Simulation summary

Compound	Space group	Method	Result
Pt3Ru3MoTa	No. 187	r²SCAN+D3(BJ)	cell volume V (Z = 1) 116.3 Å³; volume per atom 14.54 Å³
Cu2Si	No. 129	DFT (PBEsol)	volume of the unit cell (Z = 2) 75.78 Å³
IrSc6O12	No. 148	MACE-MPA-0+D3(BJ) (machine-learned potential)	unit cell volume (hexagonal axes) 650.7 Å³; number of formula units Z 3
Ag2CuAu3	No. 12	DFT (PBEsol)	cell volume (12 atoms) 191.8 Å³
Mn4CsAs3	No. 123	r²SCAN+rVV10	cell volume 185.2 Å³; number of formula units Z 1
V4Mg6As2O21	No. 5	DFT (r2SCAN)	conventional cell volume 790.7 Å³; number of formula units Z 2
W2IrRh3Al2	Cmcm	DFT (PBEsol)	cell volume V (Z = 4) 442.4 Å³; volume per atom 13.83 Å³
Ba2CaCrO6	Fm-3m	r²SCAN+U	unit-cell volume (Z = 4) 552.8 Å³
SnAlLiSe4	No. 82	DFT (r2SCAN)	unit-cell volume (Z = 2) 375.3 Å³
Hg4S2SeTe	No. 38	Stillinger-Weber (force field)	unit cell volume (16 atoms) 444.9 Å³
TiBa2S2Te2	No. 139	DFT (PBEsol)	volume of the unit cell 394.0 Å³; number of formula units Z 2
Ga2Se2S	No. 8	r²SCAN+D3(BJ)-ATM	unit cell volume (20 atoms) 446.9 Å³; volume per atom 22.34 Å³
Ni2NbSi2	No. 139	BLYP	volume of the unit cell (10 atoms) 137.4 Å³; volume per atom 13.74 Å³
Ge2Bi2Te5	R3m	rev-vdW-DF2	cell volume V (hexagonal axes, 27 atoms) 859.4 Å³
Al3Ni2La5	No. 63	DFT (r2SCAN)	volume of the unit cell 1027 Å³; number of atoms in the cell 40
CrRb3N3	No. 12	DFT (r2SCAN)	cell volume V 574.3 Å³; number of formula units Z 4